Computed values

Fe2AlSe2 (No. 139) was studied in PET-OMat-S (machine-learned potential), where its lowest ω_opt(Γ) (< 0 if imaginary) equals -61.55 cm^-1.
LaCu2InO4 (No. 164) was studied in r²SCAN, where its ΔE_f equals -1.81 eV atom⁻¹.